Simulation summary

* strontium cerium vanadium oxide (SrCeV2O8) (#119): r²SCAN cell volume V 346.1 Å³, number of atoms in the cell 24
* Cr2WMoN4 (P3m1): SevenNet-l3i5 (machine-learned potential) cell volume V (8 atoms) 74.81 Å³, volume per atom 9.352 Å³
* Hg3S2Se (Pmn21): Stillinger-Weber (force field) cell volume V (12 atoms) 312.9 Å³, volume per atom 26.08 Å³
* Cs2RbAgBr5 (Cmc21): r2SCAN+rVV10 cell volume V 1314 Å³, number of atoms in the cell 36
* lanthanum nickel germanide (LaNi2Ge) (#166): PET-OMat-S (machine-learned potential) cell volume V (hexagonal axes) 218.1 Å³, number of atoms in the cell 12
* zirconium nickel silicide (ZrNi6Si4) (#187): PET-OMat-S (machine-learned potential) cell volume V (11 atoms) 135.1 Å³, volume per atom 12.28 Å³
* Si1 Te1 Zr1 (#129): LDA cell volume V 120.3 Å³, number of formula units Z 2
* Bi2 Ge1 S2 Te2 (#119): PET-OMAD-S (machine-learned potential) cell volume V 378.7 Å³, number of atoms in the cell 14
* intermetallic ZnAl3 (#187): HISS cell volume V (4 atoms) 64.26 Å³
* zinc indium antimonide (Zn3InSb3) (#148): r2SCAN+rVV10 cell volume V (hexagonal axes, Z = 6) 1053 Å³, volume per atom 25.08 Å³
* tantalum niobium selenide (TaNbSe5) (#63): GGA-PBE cell volume V 1123 Å³, number of atoms in the cell 28
* WRu2Al (Fm-3m): GGA-PBEsol cell volume V (16 atoms) 223.5 Å³
* AgCuIn2Se2S2 (P1): r²SCAN cell volume V (8 atoms) 195.7 Å³
* orthorhombic SrPbO3 (Pnma): HSEsol cell volume V (Z = 4) 283.4 Å³, volume per atom 14.17 Å³
* intermetallic Fe17Pt2 (#139): r²SCAN cell volume V (38 atoms) 463.6 Å³, volume per atom 12.20 Å³
* LuCuNiO4 (C2/c): PBE+U cell volume V 300.4 Å³, number of formula units Z 4
* NiAgCu12Ge2 (Imm2): r²SCAN cell volume V (32 atoms) 390.0 Å³
* Br6 Li2 Rb1 Sb1 (#148): MACE-MPA-0 (machine-learned potential) cell volume V (hexagonal axes, 30 atoms) 1087 Å³
* sodium terbium hafnium oxide (Na3TbHfO5) (#13): r²SCAN cell volume V (80 atoms) 1028 Å³
* yttrium rhodium palladium boride (YRh2PdB) (#123): r²SCAN cell volume V (Z = 1) 74.10 Å³, volume per atom 14.82 Å³
* As2 S1 Sc6 (#12): optB88-vdW cell volume V 365.7 Å³, number of formula units Z 2, volume per atom 20.32 Å³
* hafnium ruthenium telluride (HfRuTe) (#216): GGA-PBE cell volume V 249.8 Å³, number of formula units Z 4
* Ge3 Si1 Ti2 (#5): r²SCAN cell volume V 184.2 Å³, number of formula units Z 2
* B1 RbI: PET-MAD-S 1.6 (machine-learned potential) cell volume V (8 atoms) 405.0 Å³
* Cl1 F3 Tc1 (#116): r²SCAN cell volume V 776.0 Å³, number of atoms in the cell 40
* ordered Cd0.5Mg0.5Se (#26): LDA cell volume V (8 atoms) 208.9 Å³, volume per atom 26.11 Å³
* tungsten carbide (W2C3) (#63): r²SCAN cell volume V (Z = 4) 192.2 Å³, volume per atom 9.609 Å³
* vanadium cobalt boride (V2CoB2) (#71): r²SCAN cell volume V 91.90 Å³, number of formula units Z 2
* Ti4WPd3 (P4/mmm): r²SCAN cell volume V (Z = 1) 125.4 Å³
* rocksalt PbTe (#225): WC cell volume V (8 atoms) 270.7 Å³, volume per atom 33.84 Å³
* potassium rhodium selenide (KRhSe2) (#166): PET-OMAD-S (machine-learned potential) cell volume V (hexagonal axes, 12 atoms) 265.6 Å³
* TiMnTe4 (C2/m): rev-vdW-DF2 cell volume V 311.6 Å³, number of formula units Z 2